Computed values

Ta2Nb2MoP5 (P-6m2) / r²SCAN / conventional cell volume 155.9 Å³ / number of formula units Z 1
LiIn (No. 221) / r²SCAN / conventional cell volume 37.84 Å³ / number of atoms in the cell 2
NaGdPt6B2 (No. 191) / r²SCAN / conventional cell volume 152.3 Å³ / number of formula units Z 1
thallium bismuth disulfide (TlBiS2) (No. 166) / LDA / conventional cell volume (hexagonal axes, Z = 3) 302.7 Å³
CsPbI2Br (Pnma) / SCAN / conventional cell volume (Z = 4) 908.6 Å³
AgMg2InS4 (No. 121) / r2SCAN+rVV10 / conventional cell volume (16 atoms) 373.3 Å³ / volume per atom 23.33 Å³
Al2PAs (No. 160) / MACE-MPA-0 (machine-learned potential) / conventional cell volume (hexagonal axes) 263.2 Å³ / number of formula units Z 3
hexagonal-diamond Ge (P63/mmc) / PET-OMat-S (machine-learned potential) / conventional cell volume 95.85 Å³ / number of atoms in the cell 4
Ti16Os16Ir16Ga15Ge (No. 42) / r²SCAN / conventional cell volume 3622 Å³ / number of atoms in the cell 256
ordered Ga0.5Al0.5N (No. 156) / PBE / conventional cell volume 134.4 Å³ / number of atoms in the cell 12
Ta2TiIrO8 (No. 44) / PBE / conventional cell volume (Z = 2) 277.3 Å³ / volume per atom 11.55 Å³
BaScTe2 (No. 166) / r2SCAN+rVV10 / conventional cell volume (hexagonal axes, Z = 3) 389.0 Å³ / volume per atom 32.42 Å³
Cu2GeTe3 (Imm2) / PBEsol / conventional cell volume (12 atoms) 314.0 Å³ / volume per atom 26.17 Å³
Ba2RhNbO6 (Fm-3m) / PBEsol / conventional cell volume 518.5 Å³ / number of formula units Z 4
ordered Al0.5In0.5B4P3Sb2 (No. 6) / PET-OMat-S (machine-learned potential) / conventional cell volume (20 atoms) 330.6 Å³
Co5B2 (C2/c) / HSE12s (remark: doubtful: the cell isn't fully relaxed) / conventional cell volume 293.0 Å³ / number of formula units Z 4 / volume per atom 10.46 Å³
TaSeS (No. 8) / HSE06+D3(BJ) / conventional cell volume (24 atoms) 465.4 Å³ / volume per atom 19.39 Å³
Ga2STe2 (No. 44) / PET-OMAD-S (machine-learned potential) / conventional cell volume 276.9 Å³ / number of formula units Z 2
Bi2Co2O7 (No. 227) / r²SCAN / conventional cell volume (Z = 8) 988.2 Å³
TlInBi2O8 (No. 12) / HSE06 / conventional cell volume 386.1 Å³ / number of atoms in the cell 24
CoPdNi (No. 156) / PBEsol / conventional cell volume 36.00 Å³ / number of formula units Z 1 / volume per atom 12.00 Å³
La3LuS4TeSe (No. 1) / r²SCAN / conventional cell volume 327.8 Å³ / number of atoms in the cell 10
gallium(III) arsenide (GaAs) / MS2 / conventional cell volume 183.9 Å³ / number of formula units Z 4
scandium monobismuthide (ScBi) (No. 194) / PBEsol / conventional cell volume (Z = 4) 211.9 Å³
ZnSiP2S8 (No. 111) / optB86b-vdW / conventional cell volume 299.4 Å³ / number of formula units Z 1
V4ZnAlN2 (No. 187) / HSE06 / conventional cell volume 90.91 Å³ / number of atoms in the cell 8 / volume per atom 11.36 Å³
GaAlSb2 (No. 156) / SevenNet-0 (machine-learned potential) / conventional cell volume 120.9 Å³ / number of formula units Z 1 / volume per atom 30.21 Å³
NaBaLaBr6 (No. 143) / mBEEF / conventional cell volume (9 atoms) 284.5 Å³ / volume per atom 31.62 Å³
CdZn3S4 (No. 156) / SevenNet-0 (machine-learned potential) / conventional cell volume 346.0 Å³ / number of formula units Z 2 / volume per atom 21.62 Å³
HfZr2SnTe8 (P2/m) / rVV10 / conventional cell volume 389.0 Å³ / number of atoms in the cell 12 / volume per atom 32.42 Å³
Ti2Si3Se (No. 63) / r²SCAN / conventional cell volume (24 atoms) 366.2 Å³ / volume per atom 15.26 Å³
digallium tritelluride (Ga2Te3) (No. 9) / PET-OMat-S+D3(BJ) (machine-learned potential) / conventional cell volume 615.9 Å³ / number of atoms in the cell 20